First-principles data

## Bi2Ge3O9 (No. 176), temperature: 300
Boltzmann equation in PBEsol results
mean frequency-normalised phonon broadening at room temperature from Boltzmann transport with the PBEsol functional: 11.65 %